{"formula": "cubic GaTi3N", "sg": "Pm-3m, #221", "xc": "r²SCAN", "ρ_calc [g/cm^3]": 5.51, "energy of cohesion [eV atom⁻¹]": 5.40, "density of states at the Fermi energy [per eV per atom]": 0.824}
{"formula": "orthorhombic ZnCu5Pd2", "sg": "Pbam, #55", "xc": "r²SCAN", "E_f [eV atom⁻¹]": -0.19}
{"formula": "orthorhombic BaSbO2Cl", "sg": "Cmcm, #63", "case": "121Sb Mössbauer spectrum", "xc": "r²SCAN", "Sb isomer shift relative to InSb [mm/s]": -2.45, "quadrupole coupling eQV_zz at the Sb site [mm/s]": 13.23, "principal component of the electric field gradient at the antimony site [×10²¹ V/m²]": -30.2, "η_Q(Sb)": 0.27}
{"formula": "tetragonal InPt12Mg3", "sg": "P4/mmm, #123", "xc": "r²SCAN", "N(E_F) including spin-orbit coupling [per eV per atom]": 0.92}
{"formula": "orthorhombic Sn3Ba2Ge", "sg": "Pmm2, #25", "case": "119Sn Mössbauer spectrum", "xc": "r²SCAN", "average isomer shift relative to CaSnO3 or SnO2 [mm/s]": 2.26}
{"formula": "tetragonal TiGeSb", "sg": "P4/nmm, #129", "xc": "PBEsol with spin–orbit coupling", "electron–phonon mass-enhancement parameter λ": 0.29, "share of the total EPC constant due to the three lowest-frequency phonon branches [%]": 23, "SC transition temperature (Tc) [K]": 0.00, "anisotropic T_c [K]": 0.00, "electronic heat capacity coefficient renormalised by electron-phonon coupling [mJ/(K² mol of formula units)]": 3.9, "N(E_F) for both spins [per eV per atom]": 0.43}
{"formula": "monoclinic WTaS2Se2", "sg": "Cm, #8", "case": "2D slab, 2-layer", "xc": "r²SCAN+D3(BJ)", "average nearest-neighbor distance ⟨d_NN⟩ [angstrom]": 2.463, "out-of-plane distance between the outermost atoms [angstrom]": 9.498, "average interlayer distance d [angstrom]": 6.261}
{"formula": "monoclinic C4H6ClCuN10", "sg": "P2/c, #13", "case": "conduction electrons", "xc": "HSE06 with spin–orbit coupling", "remark": "The electrons are so heavy that they may hop rather than move in bands, which the calculation assumes", "maximum PF/τ at room temperature [×10¹⁰ W/(m K² s)]": 3.5, "maximum PF/τ at 600 K [×10¹⁰ W/(m K² s)]": 3.3, "maximum PF/τ at 900 K [×10¹⁰ W/(m K² s)]": 2.7}
{"formula": "tetragonal AuNiTi2", "sg": "P4mm, #99", "case": "+2.4% biaxial strain parallel to (100), zero out-of-plane strain", "xc": "MACE-MPA-0 (machine-learned potential)", "energy difference ΔE with respect to the unstrained lattice [meV per atom]": 15.78, "average in-plane stress (tensile positive) [GPa]": 6.466}
{"formula": "monoclinic Ba5N2SeS", "sg": "Cm, #8", "case": "in the Sr5N2SeS lattice", "xc": "r²SCAN", "average electron effective mass [m0]": 0.55}
{"formula": "D023 HfAl3", "sg": "I4/mmm", "xc": "PBEsol with spin–orbit coupling", "electron–phonon mass-enhancement parameter λ": 0.22, "share of the total EPC constant due to the three lowest-frequency phonon branches [%]": 22, "SC transition temperature (Tc) [K]": 0.00, "anisotropic T_c [K]": 0.00, "electronic heat capacity coefficient renormalised by electron-phonon coupling [mJ/(K² mol of formula units)]": 3.3, "N(E_F) for both spins [per eV per atom]": 0.29}
{"formula": "orthorhombic Ru2Si3", "sg": "Pbcn, #60", "case": "(1 1 0) slab, outermost layer Si, subsurface Si and 2 Ru, from the bulk band edges", "xc": "r²SCAN", "valence band maximum below the vacuum level [eV]": 4.87}